Calculated properties

Formula; Symmetry; Case; Functional; Result
Co2N; #65; double counting: fixed, bands: pbesol, kelvin: 600; PBEsol+DMFT at 600 K with a fixed double counting; proportion of states on the magnetic ions at the poorer edge of the DMFT band gap, defined as 0 if the gap is absent or set by a broad band 0.00 %
MnHfN; #11; double counting: fixed, bands: pbesol, kelvin: 600; PBEsol+DMFT at 600 K with a fixed double counting; proportion of states on the magnetic ions at the poorer edge of the DMFT band gap, defined as 0 if the gap is absent or set by a broad band 0.00 %
Fe7Ir2; #164; double counting: fixed, bands: pbesol, kelvin: 600; PBEsol+DMFT at 600 K with a fixed double counting; "proportion of states on the magnetic ions at the poorer edge of the DMFT band gap, defined as 0 if the gap is absent or set by a broad band 0.00 %; average long-lived magnetic moment of the Fe atoms from DMFT 2.24 μ_B"
1T-Li2NiO2; -; -; r2SCAN+DMFT at 600 K; proportion of states on the magnetic ions at the poorer edge of the DMFT band gap, defined as 0 if the gap is absent or set by a broad band 48 %
LiPd7; #225; double counting: fixed, bands: r2scan, kelvin: 600; r2SCAN+DMFT at 600 K with a fixed double counting; proportion of states on the magnetic ions at the poorer edge of the DMFT band gap, defined as 0 if the gap is absent or set by a broad band 0.00 %
ScTi5N6; C2/m; -; PBEsol+DMFT at 600 K; proportion of states on the magnetic ions at the poorer edge of the DMFT band gap, defined as 0 if the gap is absent or set by a broad band 0.00 %
MnTiN; #129; double counting: following, bands: pbesol, kelvin: 600; PBEsol+DMFT at 600 K; proportion of states on the magnetic ions at the poorer edge of the DMFT band gap, defined as 0 if the gap is absent or set by a broad band 0.00 %